DFT results

Within r²SCAN+rVV10 with HSE06 band edges, Ta3N5(110) with a LaNbO4(010) overlayer is found to have a valence band discontinuity ΔEv (positive if higher in LaNbO4) of -2.58 eV and a conduction band discontinuity ΔEc (positive if higher in LaNbO4) of 0.45 eV.
Within HSE06+SOC, holes in InGaSnF6 [P3m1] is found to have a S (900 K, doping 1e+18 cm⁻³) of 816 uV/K, a S (900 K, doping 1e+19 cm⁻³) of 618 uV/K, a S (900 K, doping 1e+20 cm⁻³) of 419 uV/K and a S (900 K, doping 1e+21 cm⁻³) of 219 uV/K.
Ag2HgS3SnTe [#1] was studied in r2SCAN meta-GGA, where its formation energy per atom equals -0.26 eV per atom.
Within r2SCAN meta-GGA, MgMn3Rh4 [#47] is found to have a ρλ product along the least favorable axis of 75.4 ×10⁻¹⁶ Ω m².
Within r²SCAN+rVV10 with HSE06 band edges, Ba3SnO(100) on top of CaGeN2(001) (remark: this method failed a lab check: a barrier's change between two metals on one substrate) is found to have a Schottky barrier height for electrons of 2.71 eV and a Schottky barrier height for holes of 1.30 eV.
Te vacancy in Cu2MgGeTe4 [I-42m] (in the growth that favours it most) was studied in r²SCAN+rVV10 with HSE06 band edges (remark: further charges may be stable), where its formation energy in the 0 charge state with the Fermi level at the valence band maximum equals 1.93 eV.
Ti2Ga3 on InGaP2(110) was studied in r²SCAN with HSE06 band edges (remark: this method failed its lab check), where its Schottky barrier height for electrons equals 0.78 eV and its Schottky barrier height for holes equals 0.96 eV.
Within r²SCAN+rVV10, HfPtSn [#216] is found to have a formation energy per atom of -1.09 eV per atom.
Within r²SCAN+rVV10, Si0.467N0.533:H glass (25 at.% H, mass density 2.062 g cm⁻³) (remark: a learned potential made the glass) is found to have a ⟨Z*⟩ of H of -0.27 e, a ⟨Z*⟩ of N of -2.24 e and a ⟨Z*⟩ of Si of 2.75 e.
FeP8Ru [#2] was studied in r2SCAN meta-GGA, where its magnetic moment per atom equals 0.00 μB/atom.
Within GFN1-xTB (tight binding), Al5P3As2 [I-4m2] is found to have a bulk modulus B0 of 69 GPa.
Within r2SCAN meta-GGA, RuP3 [Im-3] is found to have a G of 69 GPa and an E-modulus of 182 GPa.